film of Ag2F(10-10) (P-3m1) on ZrSiO4(110) (I41/amd); r2SCAN+rVV10 with HSE06 band edges (remark: this method failed a lab check: a barrier's change between two metals on one substrate); ΦBn 3.10 eV; ΦBp 3.39 eV
V3Mn2Co (P4/mmm); r2SCAN+rVV10 (remark: doubtful); density of states N(E) averaged over approximately EF ± 0.4 eV 0.851 states/eV per atom; spin polarization around the Fermi energy 10.79 %; largest local magnetic moment (spin contribution) 2.398 μB
Pd5ZnSb (P4/mmm), Sb-121 Mossbauer data; r2SCAN; Sb Mössbauer shift δ (w.r.t. InSb) 1.76 mm/s; e²qQ for Sb 2.69 mm/s; principal component of the electric field gradient at the antimony site -6.13 ×10²¹ V/m²; asymmetry parameter η of the Sb EFG tensor 0.00
BaFe(AsO4)2 (C2/m); HSE06; calculated minimum direct band gap 1.73 eV